Calculated properties

TlCd2F5 (Cmcm, orthorhombic)
functional: r²SCAN
hole mass (along a): 1.3 m_e
hole mass (along c): 8.1 m_e
hole mass (along b): 23 m_e

Na2AcNpO6 (P21/c)
functional: r²SCAN
hole mass (at 3° from the normal to the bc plane): 3.1 m_e
hole mass (at 3° from c): 3.9 m_e
hole mass (along b): 5.5 m_e